Computed values

Compound; Space group; Method; Average distance from Nb to its 14 nearest neighbors [angstrom]
Nb3VMo2Si2; Pmm2; r2SCAN; 2.884